formula; symmetry; functional; remark; result
Rb2KAu3As2; R-3m; HSE06; -; "calculated Eg^dir 1.85 eV; calculated energy gap including spin-orbit interaction 1.59 eV; calculated lowest direct energy gap with spin–orbit effects 1.60 eV"
P-phase copper(I) tetrathiomolybdate; -; HSE06; -; "calculated Eg^dir 2.30 eV; calculated energy gap including spin-orbit interaction 1.82 eV"
FrFeMo2O8; P-3; HSE06; -; "calculated Eg^dir 3.98 eV; calculated energy gap including spin-orbit interaction 3.93 eV"
Ca6PN2Br3; C2/m; HSE06; -; "calculated Eg^dir 3.02 eV; calculated energy gap including spin-orbit interaction 3.02 eV"
Pr4CuO7; C2/m; HSE06; 4f levels left out; calculated Eg^dir 3.40 eV
ZnUO4; Cmmm; HSE06; -; "calculated Eg^dir 3.77 eV; calculated energy gap including spin-orbit interaction 3.35 eV; calculated lowest direct energy gap with spin–orbit effects 3.45 eV"
TlMn3(CO3)4; R32; HSE06; -; calculated Eg^dir 1.10 eV
ScI2; P63mc; HSE06; -; calculated Eg^dir 1.10 eV